Computed values

Ti2PtB2 (Cmmm) by DFT-r2SCAN -> unit cell volume (Z = 2) 113.0 Å³
Pb2Ce2N2Se3 (R-3m) by DFT-r2SCAN -> unit cell volume (hexagonal axes) 622.4 Å³, number of atoms in the cell 27
IrMoSiGe (Pmm2) by DFT-PBE -> unit cell volume (Z = 3) 171.6 Å³
FeLaSi (P4/nmm) by PBEsol+U -> unit cell volume (6 atoms) 115.1 Å³
IrCeSi$_3$ (I4mm) by DFT-PBEsol -> unit cell volume (Z = 2) 171.2 Å³
Ir$_9$Ba$_4$O$_{27}$ (P-3m1) by DFT-r2SCAN -> unit cell volume 1224 Å³, number of formula units Z 2
Ti$_6$BiPb$_{17}$O$_{36}$ (Cm) by r2SCAN+rVV10 -> unit cell volume (240 atoms) 3670 Å³
rutile magnesium fluoride by PET-MAD-S 1.6 (machine-learned potential) -> unit cell volume (Z = 2) 64.79 Å³
SnCd$_3$Pb$_2$Se$_6$ (P3m1) by DFT-PBEsol -> unit cell volume (Z = 1) 298.9 Å³, volume per atom 24.91 Å³
hexagonal barium bromide by PET-OMat-S (machine-learned potential) -> unit cell volume 318.1 Å³, number of atoms in the cell 9
Ag$_5$Ni$_3$ (Cmmm) by DFT-PBEsol -> unit cell volume (Z = 2) 228.5 Å³
Al$_2$Sc (P6/mmm) by AM05 -> unit cell volume 53.91 Å³, number of formula units Z 1